Computed values

paracelsian-type SrGa2Si2O8, antisite Ga on the Si sublattice (Ga(Si)), site 4e at 0.06 0.08 0.74 by r2SCAN with HSE06 band edges (remark: further charges may be stable) => ZPL (e⁻ capture at q = 0) 3.84 eV, relaxation energy for electron capture in charge state 0 1.35 eV, ⟨ħω⟩ (e⁻ capture, initial q = 0) 56 meV, lower-bound Huang-Rhys factor for capture of an electron by the defect with charge 0 23.9, classical electron capture barrier ΔEb (initial charge 0) 1.15 eV, peak photon energy emitted if electron capture by the 0 charge state is radiative 2.49 eV
orthorhombic MgCoBO4 (Pnma, orthorhombic), Al atom occupying a Mg lattice site (Al(Mg)) by r2SCAN with HSE06 band edges => ZPL for capture of a valence-band hole (initial charge state 0) 3.26 eV, relaxation energy for hole capture in charge state 0 0.50 eV, mean phonon energy of the q → q + 1 hole-capture transition with q = 0 76 meV, S (Huang–Rhys, lower bound) for h⁺ capture at q = 0 6.6, classical barrier for nonradiative hole capture in charge state 0 3.83 eV, photoluminescence peak energy for radiative recombination of a valence-band hole with the defect in charge state 0 2.76 eV
tetragonal PTO, Bi atom occupying a Pb lattice site (Bi(Pb)) by HSE06 (remark: further charges may be stable) => ZPL for capture of a valence-band hole (initial charge state 0) 2.63 eV, relaxation energy for hole capture in charge state 0 0.72 eV, mean phonon energy of the q → q + 1 hole-capture transition with q = 0 80 meV, S (Huang–Rhys, lower bound) for h⁺ capture at q = 0 9.0, classical barrier for nonradiative hole capture in charge state 0 1.26 eV, photoluminescence peak energy for radiative recombination of a valence-band hole with the defect in charge state 0 1.91 eV
monoclinic KCu4AsS4 (P21, monoclinic), Se atom occupying an As lattice site (Se(As)) by r2SCAN with HSE06 band edges (remark: further charges may be stable) => ZPL (e⁻ capture at q = +1) 1.18 eV, relaxation energy for electron capture in charge state +1 0.17 eV, ⟨ħω⟩ (e⁻ capture, initial q = +1) 53 meV, classical electron capture barrier ΔEb (initial charge +1) 1.50 eV, peak photon energy emitted if electron capture by the +1 charge state is radiative 1.01 eV, 300 K emission peak width (FWHM) for capture of a CBM electron by the +1 charge state 0.25 eV
trigonal barium metatantalate (P-31m, trigonal), Dy atom occupying a Ba lattice site (Dy(Ba)) by r2SCAN with HSE06 band edges => ZPL for capture of a valence-band hole (initial charge state 0) 4.38 eV, relaxation energy for hole capture in charge state 0 1.37 eV, mean phonon energy of the q → q + 1 hole-capture transition with q = 0 57 meV, classical barrier for nonradiative hole capture in charge state 0 1.65 eV, photoluminescence peak energy for radiative recombination of a valence-band hole with the defect in charge state 0 3.01 eV, PL FWHM (300 K, hole capture, initial charge 0) 0.74 eV
cubic Ba2TiSnO6 (Fm-3m, cubic), H interstitial defect (H(i)) by r2SCAN with HSE06 band edges (remark: further charges may be stable) => ZPL for capture of a valence-band hole (initial charge state 0) 3.62 eV, relaxation energy for hole capture in charge state 0 0.86 eV, mean phonon energy of the q → q + 1 hole-capture transition with q = 0 84 meV, S (Huang–Rhys, lower bound) for h⁺ capture at q = 0 10.1, classical barrier for nonradiative hole capture in charge state 0 2.23 eV, photoluminescence peak energy for radiative recombination of a valence-band hole with the defect in charge state 0 2.76 eV
half-Heusler ScPtSb (F-43m, cubic), Sb-site vacancy (V(Sb)) by r2SCAN with HSE06 band edges (remark: further charges may be stable) => ZPL for capture of a valence-band hole (initial charge state -2) 0.49 eV, relaxation energy for hole capture in charge state -2 0.05 eV, photoluminescence peak energy for radiative recombination of a valence-band hole with the defect in charge state -2 0.44 eV, PL FWHM (300 K, hole capture, initial charge -2) 0.12 eV
tetragonal AgAlSiSe4 (I-4, tetragonal), P atom occupying a Si lattice site (P(Si)) by r2SCAN+rVV10 with HSE06 band edges => ZPL for capture of a valence-band hole (initial charge state 0) 1.56 eV, relaxation energy for hole capture in charge state 0 0.44 eV, mean phonon energy of the q → q + 1 hole-capture transition with q = 0 25 meV, S (Huang–Rhys, lower bound) for h⁺ capture at q = 0 17.5, classical barrier for nonradiative hole capture in charge state 0 0.73 eV, photoluminescence peak energy for radiative recombination of a valence-band hole with the defect in charge state 0 1.12 eV